Computed values

trigonal Ta$_2$C(01$\bar{1}$1) on fcc Au(111), fit 3
functional: r2SCAN+rVV10
work of interfacial separation: 2.86 J m⁻²
shortest interatomic distance across the interface: 2.51 Å
contact potential across the interface: -0.667 eV

InBr in Cmcm
functional: r2SCAN+rVV10 shifted to the HSE06 gap
refractive index n (λ → ∞): 2.72
ion-clamped dielectric constant: 7.40
refractive index at 589 nm: 3.14
long-wavelength birefringence: 0.316
birefringence at a wavelength of 589 nm: 0.521
photon energy at which the direct absorption coefficient reaches 1 μm⁻¹: 1.71 eV
measured: electronic permittivity = 6.5

RbAsCl2F2 in C2
functional: DFT-PBEsol
static ε$_r$: 7.3

CsCaPO4 in P21/m
functional: DFT-r2SCAN
volume: 17.2 Å³ per atom

Cd4TeSe3 in P-43m, Te on Cd's site
functional: r2SCAN+rVV10 with HSE06 band edges
no-phonon line energy for electron trapping by the defect in charge state +1: 0.79 eV
relaxation energy E$_{rel}$ (electron capture, initial charge +1): 0.47 eV
⟨ħω⟩ (e⁻ capture, initial q = +1): 16 meV
lower-bound estimate of the Huang–Rhys parameter S for electron trapping in charge state +1: 30.4
classical electron capture barrier ΔE$_b$ (initial charge +1): 0.05 eV

VS$_3$ in No. 11
functional: r2SCAN+rVV10
enthalpy of formation: -0.79 eV per atom

Ga$_3$RhSc$_2$YGe$_2$ in No. 38
functional: DFT-r2SCAN
partial DOS of Y 4d states at E$_F$ per eV and Y atom: 0.37
partial DOS of Sc 3d states at E$_F$ per eV and Sc atom: 0.51
partial DOS of Rh 4d states at E$_F$ per eV and Rh atom: 0.19
partial DOS of Ga 4s states at E$_F$ per eV and Ga atom: 0.010
partial DOS of Ga 4p states at E$_F$ per eV and Ga atom: 0.13
partial DOS of Ge 4s states at E$_F$ per eV and Ge atom: 0.012

Ni$_2$SbTe in No. 164
functional: r2SCAN+rVV10
optical absorption per unit volume of a small spherical particle in water between 400 and 700 nm: 19 μm²/μm³
optical absorption per unit volume of a small spherical particle in water between 700 and 1350 nm: 4.2 μm²/μm³

BiB2O4F in P32, holes
functional: r2SCAN+SOC
remark: The holes are so heavy that they may hop rather than move in bands, which the calculation assumes
S at carrier concentration 1e+18 cm⁻³ and T = 600 K: 828 μV K⁻¹
S at carrier concentration 1e+19 cm⁻³ and T = 600 K: 630 μV K⁻¹
S at carrier concentration 1e+20 cm⁻³ and T = 600 K: 431 μV K⁻¹
S at carrier concentration 1e+21 cm⁻³ and T = 600 K: 232 μV K⁻¹

Pt$_2$Ti$_2$Mg(100) surface in No. 127, 7.5 Å slab
functional: DFT-HSE06
remark: doubtful: it includes the strain energy of another functional's geometry
γ$_{surf}$: 2.27 J m⁻²

MoDyO$_4$Cl in No. 12, O self-interstitial (O$_{i}$)
functional: DFT-HSE06
remark: 4f levels left out
(+2/+1) level relative to the valence band maximum: 0.76 eV
(+2/+1) level's depth below the conduction band minimum: 3.04 eV
(+1/0) level relative to the valence band maximum: 0.97 eV
(+1/0) level's depth below the conduction band minimum: 2.83 eV
(0/-2) level relative to the valence band maximum: 2.03 eV
(0/-2) level's depth below the conduction band minimum: 1.77 eV

Rb$_3$FrH$_4$ in No. 139
functional: r2SCAN+SOC
energy separation of the spin-split valence bands: 0.00 meV
valence-band spin-splitting constant: 0.00 eV Å
conduction band spin-splitting energy: 0.00 meV
linear spin-splitting coefficient of the conduction band: 0.00 eV Å

SrFe$_2$P$_4$O$_{14}$ in No. 2
functional: r2SCAN+U
stiffness coefficient c$_{45}$: 12.6 GPa
stiffness coefficient c$_{46}$: 5.5 GPa
stiffness coefficient c$_{56}$: 6.6 GPa

Ga$_7$FeCu$_8$O$_{16}$ in No. 1
functional: DFT-r2SCAN
remark: the magnetic order is undecided
magnetic moment: 0.16 Bohr magnetons per atom

NaRb$_3$Cs$_4$F$_8$ in No. 166
functional: r2SCAN+SOC
energy separation of the spin-split valence bands: 0.00 meV
valence-band spin-splitting constant: 0.00 eV Å
conduction band spin-splitting energy: 0.00 meV
linear spin-splitting coefficient of the conduction band: 0.00 eV Å

SnSiP$_2$O$_8$ in No. 12
functional: DFT-r2SCAN
electron DOS effective mass: 2.7 mₑ
300 K effective density of conduction-band states N$_C$: 1.1e+20 cm⁻³
energy offset of the second conduction band from the first: 0.47 eV
hole effective mass: 3.6 mₑ
m$_h$* (DOS): 8.7 mₑ
effective DOS N$_v$ (T = 300 K): 6.4e+20 cm⁻³

trigonal SrSb$_2$O$_6$(11$\bar{2}$0)/fluorite CaF$_2$(110) heterointerface
functional: r2SCAN+rVV10 with HSE06 band edges
VBO (SrSb$_2$O$_6$ relative to CaF$_2$): 1.97 eV
CBO (SrSb$_2$O$_6$ relative to CaF$_2$): -2.67 eV

PtCuSbS$_2$ in No. 36
functional: DFT-r2SCAN
B/G ratio: 2.35
longitudinal sound velocity: 4.63 km/s
shear sound velocity: 2.41 km/s
Debye-averaged speed of sound: 2.70 km/s
Debye temperature (Θ$_D$): 300 K
glass limit of κ$_{lat}$: 0.73 W/m-K

ZrPaCrO$_6$ in No. 163
functional: r2SCAN+U
electron DOS effective mass: 2.6 mₑ
300 K effective density of conduction-band states N$_C$: 1.1e+20 cm⁻³
energy separation to the next conduction band of the same spin: 0.19 eV
energy separation to the opposite-spin conduction band minimum: 0.58 eV
hole effective mass: 3.6 mₑ
m$_h$* (DOS): 4.3 mₑ

NbYO$_4$ in No. 13, electrons
functional: r2SCAN+SOC
S at carrier concentration 1e+18 cm⁻³ and T = 600 K: -746 μV K⁻¹
S at carrier concentration 1e+19 cm⁻³ and T = 600 K: -547 μV K⁻¹
S at carrier concentration 1e+20 cm⁻³ and T = 600 K: -350 μV K⁻¹
S at carrier concentration 1e+21 cm⁻³ and T = 600 K: -165 μV K⁻¹

C$_4$H$_2$Cl$_2$O$_3$ in No. 2
functional: r2SCAN+rVV10
C 2p PDOS per atom integrated over occupied states: 2.2
occupied C 2p band center relative to the valence band maximum: -5.49 eV
H 1s PDOS per atom integrated over occupied states: 0.5
occupied H 1s band center relative to the valence band maximum: -5.46 eV
O 2p PDOS per atom integrated over occupied states: 4.5
occupied O 2p band center relative to the valence band maximum: -3.50 eV

Co$_6$RhMo in No. 123
functional: PBEsol+DMFT
largest paramagnetic-state d-shell local moment at long times: 0.629 Bohr magnetons
max. d-shell μ$_{inst}$: 1.759 Bohr magnetons
quasiparticle mass enhancement factor m*/m$_b$: 1.701

Ga$_6$IrCa in No. 123, 193Ir Mössbauer spectrum
functional: DFT-r2SCAN
Ir isomer shift δ (vs. Ir metal): 0.37 mm/s

Ga$_4$Au$_3$RhLa$_2$ in No. 115
functional: DFT-r2SCAN
free-carrier plasma energy without interband screening: 4.09 eV
smallest principal value of unscreened ħω_p: 1.97 eV
lowest bulk plasmon energy: 12.55 eV
−Re(ε)/Im(ε) at a wavelength of 633 nm: 0.21
α$_s$ (opaque sample): 38 %
T$_{lum}$ (film thickness 10 nm): 29 %